First-principles data

compound  space group  system  measured  method  remark  result
hexagonal SnAg₅  P6̄2m  biaxial ε_∥ = +2%, (0001) plane  -  DFT-r2SCAN  -  DOS within ~0.2 eV of E_F 0.324 states/eV per atom; average of the two in-plane principal stresses (tension taken as positive) 2.833 GPa
tetragonal Zn₄CoMn  P4/mmm  uniaxial ε_[100] = -3%, ε_⊥ = 0  -  DFT-r2SCAN  doubtful  electron spin polarization in an energy window around E_F -47.71 %; energy relative to the unstrained structure 5.896 meV atom⁻¹; uniaxial stress (tension positive) -4.032 GPa
orthorhombic Pt₃V₁₂Si  Pmmm  -  -  DFT-r2SCAN  -  distance between nearest vanadium atoms 2.32 Å; shortest V–Si distance 2.60 Å; shortest V–Pt distance 2.64 Å
orthorhombic IrTi₃  Immm  -  -  r2SCAN+rVV10  -  enthalpy of formation -0.61 eV per atom
GeSi  C2/m  at 600 K  -  DFT-r2SCAN  -  phonon thermal conductivity in the a direction inside one 100 nm grain 5.0 W m⁻¹ K⁻¹; intragrain lattice thermal conductivity along b for a grain size of 100 nm 11 W m⁻¹ K⁻¹; c-axis lattice thermal conductivity of a single 100 nm grain 6.0 W m⁻¹ K⁻¹
fergusonite cerium orthoniobate (010)  -  terminated by 2 O over Ce, from the bulk band edges  -  r2SCAN+U  -  surface electron affinity 3.17 eV
rhombohedral ZnCuSe₂  R3m  -  -  DFT-r2SCAN  -  photon-energy span of the optically clear window above the lowest-lying plasmon mode 0.59 eV; bandwidth of hyperbolic dispersion 0.03 eV; chroma C* 17; L* colour parameter 32; a* value 3; yellowness (b*) -17
Pm-3m MgAg(110) on C2/c SrAl4O7(001)  -  -  -  r2SCAN+rVV10 with HSE06 band edges  this method failed a lab check: a barrier's change between two metals on one substrate  n-type barrier height 1.41 eV; p-type barrier height 4.18 eV
bcc Ta (100)/cubic ScS (100) interface  -  -  -  r2SCAN+rVV10  -  work of separation (WoS) 2.04 J/m²; shortest distance across the interface 2.49 Å; work function of Ta minus that of ScS 1.12 eV
triclinic GaIn₂Ba₈  P1̄  gap: HSE06, wavelength: 193, period: 100, width: 30, height: 150  -  PBEsol, with independent particles  -  n (film, λ = 193 nm) 0.52; film extinction coefficient at 193 nm 1.11
RbCoO2  I-42d  -  RbCoO2 (orthorhombic, Pbca): density = 4.46 g/cm³ (powder, directly measured, not X-ray density)  r2SCAN+U  -  energy above the convex hull 0.0 meV atom⁻¹; density 4.56 g/cm3
2H-tungsten disulphide  -  nearest-neighbor Ta_W–Hᵢ pair  -  DFT-HSE06  -  binding energy (positive if bound) for Fermi energy at the valence band edge 0.81 eV; binding energy (positive if bound) for Fermi energy at mid-gap 0.81 eV; binding energy (positive if bound) for neutral pair from neutral constituents 1.83 eV
orthorhombic NbMg₂LaN₄  Pmn2₁  Eu_La center, at the chemical potential limit most favorable to the defect  -  r2SCAN with HSE06 band edges  -  defect formation energy ΔH_D,q (q = 0, E_F = E_V) 0.44 eV; defect formation energy ΔH_D,q (q = -1, E_F = E_V) 2.51 eV
Ti6C5  C2/m  -  -  DFT-r2SCAN  -  bulk modulus B_0 215 GPa
tetragonal ZnAg₂SiSe₄  I4̄  -  -  DFT-HSE06  -  computed direct band gap 1.98 eV; computed E_g (with SOC) 1.93 eV
HgCu3O2  P2  -  -  DFT-r2SCAN  -  wavenumber of the lowest-lying optical phonon at the Brillouin zone centre (negative if imaginary) 31.28 cm⁻¹
hexagonal TiAlLa₃Se₇  P6₃  -  -  r2SCAN+rVV10  -  rigidity modulus 26.5 GPa; Young's modulus 68.0 GPa; transverse contraction ratio 0.28; density 5.63 g/cm3; bulk modulus 51.9 GPa; elastic anisotropy index Aᵁ 0.32
triclinic C₁₉H₁₁Cl₂MnN₃  P1̄  -  -  r2SCAN+rVV10  -  ⟨V_Bader⟩(Mn) 12.5 Å3; ⟨V_Bader⟩(C) 9.9 Å3; ⟨V_Bader⟩(N) 13.9 Å3; ⟨V_Bader⟩(H) 6.8 Å3; ⟨V_Bader⟩(Cl) 36.1 Å3
trigonal GaBiTeO₆ (112̄0)  P312  10.4 Å thin film  -  TM  doubtful: it includes the strain energy of another functional's geometry  surface energy per unit area 1.23 J/m²
orthorhombic CuYCaTe₂Se  Cmcm  electrons as charge carriers  -  r2SCAN + spin-orbit coupling  The undoped crystal's own electrons and holes change the coefficient by 10 μV/K or more up to 10¹⁸ per cm³ at 900 K, and the second set's often at heavier doping and lower temperature too. Those values hang on the gap, and on giving electrons and holes the same relaxation time. r2SCAN usually makes a gap too narrow. HSE06 gives these bands a gap of 1.01 eV  Seebeck coefficient at 600 K and a carrier concentration of 1e+18 cm⁻³ -526 μV/K; Seebeck coefficient at 600 K and a carrier concentration of 1e+19 cm⁻³ -333 μV/K; Seebeck coefficient at 600 K and a carrier concentration of 1e+20 cm⁻³ -151 μV/K; Seebeck coefficient at 600 K and a carrier concentration of 1e+21 cm⁻³ -48 μV/K
hexagonal Al₂NbZr₃C₂  P6̄m2  -  -  DFT-PBEsol  -  DOS within ~0.4 eV of E_F 0.422 states/eV per atom; relative energy E_rel (reference: P3m1 ordering) 2.454 meV atom⁻¹
tetragonal Pt₃PdCo₂  P4/mmm  -  -  r2SCAN + spin-orbit coupling  -  MCA constant 4.71 MJ/m³; magnetocrystalline anisotropy (MCA) 1.2 meV per magnetic atom; κ (magnetic hardness) 3.15; BH_max limit 119 kJ/m³; spin magnetization μ₀M 0.77 T
LiMnBO3  P-6  at 600 K  -  r2SCAN+U  -  Λ_median of heat-carrying phonons 12 nm; median group velocity of heat-carrying phonons 3.9 km/s; median heat-carrier lifetime 3.1 ps
Zn2TaN3  Cmc21  -  -  DFT-r2SCAN  -  n_a 2.554; refractive index for polarisation parallel to the b-axis 2.493; index of refraction for c-polarized light 2.518